r2SCAN+rVV10 run on InTaOBr2Cl2 (space group C2) finished: average electron effective mass = 0.84 m_e
r2SCAN+U run on NiTi3V2(PO4)6 (space group R3), at 300 K finished: κ_L along a in a single 100 nm grain = 2.8 W/m·K, single-grain lattice thermal conductivity κ_l (b axis, 100 nm grain) = 2.8 W/m·K, lattice thermal conductivity κ_L of an individual 100 nm crystallite along the c axis = 2.7 W/m·K